Simulation summary

Formula; Space group; Theory; Remark; Result
Cr2N; P-31m; DFT-PBE; -; unit-cell volume (Z = 3) 88.02 Å³
Sc2NiAs; Amm2; DFT-r2SCAN; -; "unit-cell volume 141.4 Å³; number of formula units Z 2"
TiV2Si6; C222; DFT (LDA); -; "unit-cell volume 228.1 Å³; number of formula units Z 2"
AgCd2GaSe4; Pm; r²SCAN+rVV10; -; "unit-cell volume 214.1 Å³; number of formula units Z 1; volume per atom 26.76 Å³"
yellow InCl; -; B3LYP; it relaxed far from the starting structure; "unit-cell volume 2349 Å³; number of atoms in the cell 64; volume per atom 36.70 Å³"
V2CSb; P6_3/mmc; rev-vdW-DF2; -; "unit-cell volume 108.4 Å³; number of formula units Z 2"
H6Si5O7; C2; DFT-PBE; -; "unit-cell volume 738.4 Å³; number of atoms in the cell 36"
K4InBr2Cl3; C2/m; DFT-PBEsol; -; unit-cell volume (Z = 2) 647.9 Å³
RbAlBrCl5; P1; vdW-DF3-opt1; -; "unit-cell volume 245.6 Å³; number of formula units Z 1"
GdCo2Ge2; I4/mmm; DFT-PBEsol; -; unit-cell volume (10 atoms) 154.3 Å³
RbVWBr6; P312; r²SCAN+U+rVV10; -; "unit-cell volume 302.4 Å³; number of atoms in the cell 9"
YCuZn2Te4; R3m; DFT-r2SCAN; -; unit-cell volume (hexagonal axes, Z = 3) 681.6 Å³
CsNa4LiBi2; P3m1; PET-MAD-S 1.6+D3(BJ) (machine-learned potential); -; "unit-cell volume 272.6 Å³; number of formula units Z 1"
Ni2Se3S; C2/m; rev-vdW-DF2; -; "unit-cell volume 412.7 Å³; number of atoms in the cell 24"
La3O8; P-31m; DFT-r2SCAN; -; "unit-cell volume 189.0 Å³; number of atoms in the cell 11"
K2TaNbO6; Fm-3m; PET-OMAD-S (machine-learned potential); -; "unit-cell volume 506.9 Å³; number of formula units Z 4"
CsK2As; Fm-3m; r²SCAN+rVV10; -; unit-cell volume (16 atoms) 548.0 Å³
HfGeS3Se; P3m1; PET-MAD-S 1.6+D3(BJ) (machine-learned potential); -; unit-cell volume (6 atoms) 130.6 Å³
Pb4CdS2Te3; Cm; PET-OMat-S (machine-learned potential); -; unit-cell volume (20 atoms) 627.1 Å³
C10H10Br4N2Zn; P2_1/c; r²SCAN+D3(BJ); -; unit-cell volume (Z = 4) 1462 Å³
La2GdN3; P-3m1; DFT-r2SCAN; -; unit-cell volume (6 atoms) 105.2 Å³
Pd3Si; Pnma; DFT-PBEsol; -; unit-cell volume (Z = 4) 227.0 Å³
CrMoC2; Pmm2; DFT-PBEsol; -; "unit-cell volume 36.66 Å³; number of formula units Z 1"
TiMnGa2; P4/mmm; DFT-HSE06; doubtful; "unit-cell volume (Z = 1) 62.64 Å³; volume per atom 15.66 Å³"
AlCl3; C2/m; PET-OMat-S+D3(BJ) (machine-learned potential); -; unit-cell volume (16 atoms) 356.3 Å³
SbHPOCl3F6; Pnma; r²SCAN+rVV10; -; unit-cell volume (Z = 4) 909.0 Å³
TeSe3; Im-3m; DFT-r2SCAN; -; unit-cell volume (8 atoms) 197.1 Å³
Cd2Zn6SeS5Te2; Cm; PET-OMat-S (machine-learned potential); -; "unit-cell volume 778.1 Å³; number of formula units Z 2"
IrCu4Al5; C2/m; DFT-r2SCAN; -; unit-cell volume (20 atoms) 280.2 Å³
Li2Ni2TiO5; C2; PBE+U; -; "unit-cell volume 362.4 Å³; number of atoms in the cell 40"
Mg4CdTe5; I-4; HSEsol; -; "unit-cell volume 663.8 Å³; number of formula units Z 2"
CuMgP2O7; P-1; r²SCAN+U+rVV10; -; "unit-cell volume (Z = 2) 238.5 Å³; volume per atom 10.84 Å³"